Calculated properties

When the Im-3m Fe(111)/Pnma MoGe<sub>2</sub>(001) interface is calculated with r2SCAN+rVV10, the work of separation is 4.15 J/m², the shortest distance across is 2.39 Å and the contact potential is -0.39 eV.
When the Pm-3m TmIn<sub>3</sub>(110)/Pnma BaCu<sub>2</sub>Se<sub>2</sub>(001) interface is calculated with r2SCAN+rVV10 (remark: this method failed a lab check: work of separation), the work of separation is 1.67 J/m².
When R-3m KErTe2(10-14) on F-43m GaAs(110) is calculated with r2SCAN+rVV10, the work of separation is 0.341 J/m², the shortest distance across is 2.65 Å and the interface dipole is -0.779 eV.
We ran r2SCAN+rVV10 on the P4mm PbTiO<sub>3</sub>(100)/F-43m TbNiSb(100) interface and found that its work of separation is 1.61 J/m², its shortest distance across is 1.83 Å and its interface dipole is -0.20 eV.
We ran r2SCAN+rVV10 on P4/nmm BaHCl(101) on Pnnm RuP2(101) and found that its work of separation is 1.12 J/m², its shortest distance across is 1.70 Å and its interface dipole is -0.65 eV.
When the Pm-3m BaZrO<sub>3</sub>(100)/P6<sub>3</sub>/mmc InGaO<sub>3</sub>(11-20) interface is calculated with r2SCAN+rVV10, the work of separation is 1.90 J/m², the shortest distance across is 2.08 Å and the interface dipole is -2.97 eV.
We ran r2SCAN+rVV10 on the Fm-3m Pt(111)/Pm-3n V<sub>3</sub>Si(100) interface and found that its work of separation is 5.55 J/m², its shortest distance across is 2.36 Å and its contact potential is 2.10 eV.
When the P-6m2 NbN(10-10)/P6<sub>3</sub>/mmc ScTe(10-11) interface is calculated with r2SCAN+rVV10, the work of separation is 1.96 J/m², the shortest distance across is 2.08 Å and the contact potential is 2.02 eV.
We ran r2SCAN+rVV10 on F-43m CuBr(110) on I-42d CuGaSe2(101), fit 2 and found that its work of separation is 0.282 J/m², its shortest distance across is 2.34 Å and its interface dipole is 0.0616 eV.
We ran r2SCAN+rVV10 on I4/mmm NbPd3(112) on P-62m Pd2Ge(11-21) and found that its work of separation is 3.39 J/m², its shortest distance across is 2.43 Å and its contact potential is -0.0534 eV.
When Pnma SrCaGe(100) on F-43m ZnTe(110) is calculated with r2SCAN+rVV10, the work of separation is 1.30 J/m², the shortest distance across is 2.29 Å and the interface dipole is -2.36 eV.
We ran r2SCAN+rVV10 on the Pm-3m SmRh(110)/P6<sub>3</sub>/mcm Sc<sub>5</sub>Si<sub>3</sub>(10-10) interface and found that its work of separation is 2.67 J/m², its shortest distance across is 2.34 Å and its contact potential is -1.20 eV.